Simulation summary

Be2GeSiAs4 (I-4) by r²SCAN (remark: signs depend on the cell's orientation) => ions' part of the Pockels coefficient (r63) 0.25 pm/V, ions' part of the Pockels coefficient (r41) 0.40 pm/V, ions' part of the Pockels coefficient (r13) -0.07 pm/V, ions' part of the Pockels coefficient (r51) -0.02 pm/V
BaSrMgAs2 (Cmc21) by r2SCAN and r2SCAN+rVV10 (remark: signs depend on the cell's orientation) => ions' part of the Pockels coefficient (r33) 1.83 pm/V, ions' part of the Pockels coefficient (r42) -1.34 pm/V, ions' part of the Pockels coefficient (r23) -1.21 pm/V, ions' part of the Pockels coefficient (r13) -1.28 pm/V, ions' part of the Pockels coefficient (r51) -0.60 pm/V
orthorhombic Sr$_{2}$ScGaO$_{5}$ by r²SCAN (remark: signs depend on the cell's orientation) => ions' part of the Pockels coefficient (r33) -2.67 pm/V, ions' part of the Pockels coefficient (r13) 1.46 pm/V, ions' part of the Pockels coefficient (r51) 0.62 pm/V, ions' part of the Pockels coefficient (r42) 0.24 pm/V, ions' part of the Pockels coefficient (r23) 0.05 pm/V
Ca2Ge7O16 (P-4b2) by r²SCAN (remark: signs depend on the cell's orientation) => ions' part of the Pockels coefficient (r13) 0.19 pm/V, ions' part of the Pockels coefficient (r51) -0.27 pm/V